First-principles data

[r²SCAN] Nb3Rh2Ir3 (Immm): plasma energy ħω_p = 4.15 eV, square root of the mean-square Fermi velocity = 3.72 ×10⁵ m/s, ρ·λ = 12.1 ×10⁻¹⁶ Ω m², ωp,min = 3.49 eV, maximum Drude plasma frequency = 4.78 eV, ρλ along the most favorable axis = 9.34 ×10⁻¹⁶ Ω m²
[r²SCAN] intermetallic Ag5GaAl2 (Pbam): plasma energy ħω_p = 6.95 eV, square root of the mean-square Fermi velocity = 10.7 ×10⁵ m/s, ρ·λ = 11.6 ×10⁻¹⁶ Ω m², ωp,min = 6.44 eV, maximum Drude plasma frequency = 7.39 eV, ρλ along the most favorable axis = 10.5 ×10⁻¹⁶ Ω m²
[r²SCAN] intermetallic MoRh6In (P4/mmm): plasma energy ħω_p = 4.60 eV, square root of the mean-square Fermi velocity = 4.22 ×10⁵ m/s, ρ·λ = 10.6 ×10⁻¹⁶ Ω m², ωp,min = 3.62 eV, maximum Drude plasma frequency = 5.02 eV, ρλ along the most favorable axis = 8.82 ×10⁻¹⁶ Ω m²
[r²SCAN] Ti6BN3 (P2_1/m): plasma energy ħω_p = 2.15 eV, square root of the mean-square Fermi velocity = 2.01 ×10⁵ m/s, ρ·λ = 23.7 ×10⁻¹⁶ Ω m², ωp,min = 1.37 eV, maximum Drude plasma frequency = 3.03 eV, ρλ along the most favorable axis = 13.1 ×10⁻¹⁶ Ω m²
[r²SCAN] intermetallic LiHfAu (P4/nmm): plasma energy ħω_p = 4.64 eV, square root of the mean-square Fermi velocity = 5.05 ×10⁵ m/s, ρ·λ = 12.2 ×10⁻¹⁶ Ω m², ωp,min = 4.18 eV, maximum Drude plasma frequency = 4.85 eV, ρλ along the most favorable axis = 11.3 ×10⁻¹⁶ Ω m²
[r²SCAN] tantalum iron boride TaFeB2 (Pnma): plasma energy ħω_p = 2.22 eV, square root of the mean-square Fermi velocity = 3.22 ×10⁵ m/s, ρ·λ = 34.1 ×10⁻¹⁶ Ω m², ωp,min = 2.13 eV, maximum Drude plasma frequency = 2.31 eV, ρλ along the most favorable axis = 30.7 ×10⁻¹⁶ Ω m²
[r²SCAN] intermetallic Sr3NiSn3 (C2/m): plasma energy ħω_p = 2.66 eV, square root of the mean-square Fermi velocity = 4.18 ×10⁵ m/s, ρ·λ = 31.8 ×10⁻¹⁶ Ω m², ωp,min = 1.78 eV, maximum Drude plasma frequency = 3.46 eV, ρλ along the most favorable axis = 19.2 ×10⁻¹⁶ Ω m²
[r²SCAN] SrMg6Zn3 (P21/m): plasma energy ħω_p = 4.12 eV, square root of the mean-square Fermi velocity = 6.05 ×10⁵ m/s, ρ·λ = 18.8 ×10⁻¹⁶ Ω m², ωp,min = 3.53 eV, maximum Drude plasma frequency = 5.00 eV, ρλ along the most favorable axis = 13.6 ×10⁻¹⁶ Ω m²
[r²SCAN] intermetallic Pt4Cu7 (P1): plasma energy ħω_p = 4.66 eV, square root of the mean-square Fermi velocity = 5.11 ×10⁵ m/s, ρ·λ = 12.9 ×10⁻¹⁶ Ω m², ωp,min = 3.91 eV, maximum Drude plasma frequency = 5.32 eV, ρλ along the most favorable axis = 10.4 ×10⁻¹⁶ Ω m²
[r²SCAN] intermetallic Th3Tl5 (Cmcm): plasma energy ħω_p = 2.62 eV, square root of the mean-square Fermi velocity = 3.72 ×10⁵ m/s, ρ·λ = 28.7 ×10⁻¹⁶ Ω m², ωp,min = 2.56 eV, maximum Drude plasma frequency = 2.67 eV, ρλ along the most favorable axis = 28.2 ×10⁻¹⁶ Ω m²
[r²SCAN] intermetallic Mg3Au2Al (Ibam): plasma energy ħω_p = 5.24 eV, square root of the mean-square Fermi velocity = 7.85 ×10⁵ m/s, ρ·λ = 15.1 ×10⁻¹⁶ Ω m², ωp,min = 5.02 eV, maximum Drude plasma frequency = 5.48 eV, ρλ along the most favorable axis = 13.7 ×10⁻¹⁶ Ω m²
[r²SCAN] strontium nickel zirconium sulfide Sr2Ni2ZrS5 (C2/m): plasma energy ħω_p = 1.37 eV, square root of the mean-square Fermi velocity = 1.99 ×10⁵ m/s, ρ·λ = 58.5 ×10⁻¹⁶ Ω m², ωp,min = 0.39 eV, maximum Drude plasma frequency = 2.15 eV, ρλ along the most favorable axis = 26.5 ×10⁻¹⁶ Ω m²
[r²SCAN] intermetallic Ca2Cu15Zn2 (R-3m): plasma energy ħω_p = 5.58 eV, square root of the mean-square Fermi velocity = 6.75 ×10⁵ m/s, ρ·λ = 11.2 ×10⁻¹⁶ Ω m², ωp,min = 5.29 eV, maximum Drude plasma frequency = 6.12 eV, ρλ along the most favorable axis = 9.94 ×10⁻¹⁶ Ω m²
[r²SCAN] intermetallic ScTiGa2 (P4/mmm): plasma energy ħω_p = 4.34 eV, square root of the mean-square Fermi velocity = 4.32 ×10⁵ m/s, ρ·λ = 12.1 ×10⁻¹⁶ Ω m², ωp,min = 3.82 eV, maximum Drude plasma frequency = 4.58 eV, ρλ along the most favorable axis = 10.5 ×10⁻¹⁶ Ω m²
[r²SCAN] La2Cu3Si3 (Amm2): plasma energy ħω_p = 3.33 eV, square root of the mean-square Fermi velocity = 4.89 ×10⁵ m/s, ρ·λ = 25.0 ×10⁻¹⁶ Ω m², ωp,min = 2.87 eV, maximum Drude plasma frequency = 3.77 eV, ρλ along the most favorable axis = 20.7 ×10⁻¹⁶ Ω m²
[r²SCAN] platinum tin antimonide Pt2SnSb (P-6m2): plasma energy ħω_p = 6.19 eV, square root of the mean-square Fermi velocity = 9.27 ×10⁵ m/s, ρ·λ = 12.2 ×10⁻¹⁶ Ω m², ωp,min = 5.02 eV, maximum Drude plasma frequency = 6.70 eV, ρλ along the most favorable axis = 10.4 ×10⁻¹⁶ Ω m²
[r²SCAN] SrPd4Si (Pmma): plasma energy ħω_p = 3.54 eV, square root of the mean-square Fermi velocity = 5.14 ×10⁵ m/s, ρ·λ = 21.7 ×10⁻¹⁶ Ω m², ωp,min = 2.46 eV, maximum Drude plasma frequency = 4.22 eV, ρλ along the most favorable axis = 17.2 ×10⁻¹⁶ Ω m²
[r²SCAN] Ag2AuF3 (C2/m): plasma energy ħω_p = 1.50 eV, square root of the mean-square Fermi velocity = 2.53 ×10⁵ m/s, ρ·λ = 62.4 ×10⁻¹⁶ Ω m², ωp,min = 0.57 eV, maximum Drude plasma frequency = 2.34 eV, ρλ along the most favorable axis = 27.7 ×10⁻¹⁶ Ω m²
[r²SCAN] intermetallic TiVMoMn (P4mm): plasma energy ħω_p = 3.59 eV, square root of the mean-square Fermi velocity = 2.41 ×10⁵ m/s, ρ·λ = 10.5 ×10⁻¹⁶ Ω m², ωp,min = 1.35 eV, maximum Drude plasma frequency = 4.29 eV, ρλ along the most favorable axis = 7.46 ×10⁻¹⁶ Ω m²
[r²SCAN] intermetallic LaScAgAl (F-43m): plasma energy ħω_p = 2.61 eV, square root of the mean-square Fermi velocity = 2.79 ×10⁵ m/s, ρ·λ = 21.9 ×10⁻¹⁶ Ω m²
[r²SCAN] MoMn2Co (Fm-3m): plasma energy ħω_p = 3.85 eV, square root of the mean-square Fermi velocity = 4.19 ×10⁵ m/s, ρ·λ = 14.9 ×10⁻¹⁶ Ω m², spin polarisation of the current = 52 %
[r²SCAN] intermetallic CaRhIr (Imma): plasma energy ħω_p = 4.21 eV, square root of the mean-square Fermi velocity = 3.85 ×10⁵ m/s, ρ·λ = 12.5 ×10⁻¹⁶ Ω m², ωp,min = 3.85 eV, maximum Drude plasma frequency = 4.74 eV, ρλ along the most favorable axis = 9.81 ×10⁻¹⁶ Ω m²
[r²SCAN] titanium platinum silicide Ti2Pt8Si (Immm): plasma energy ħω_p = 1.87 eV, square root of the mean-square Fermi velocity = 3.21 ×10⁵ m/s, ρ·λ = 53.7 ×10⁻¹⁶ Ω m², ωp,min = 1.74 eV, maximum Drude plasma frequency = 2.04 eV, ρλ along the most favorable axis = 39.4 ×10⁻¹⁶ Ω m²
[r²SCAN] strontium gallium germanide SrGaGe (P6_3/mmc): plasma energy ħω_p = 2.83 eV, square root of the mean-square Fermi velocity = 4.76 ×10⁵ m/s, ρ·λ = 30.4 ×10⁻¹⁶ Ω m², ωp,min = 2.44 eV, maximum Drude plasma frequency = 3.47 eV, ρλ along the most favorable axis = 23.0 ×10⁻¹⁶ Ω m²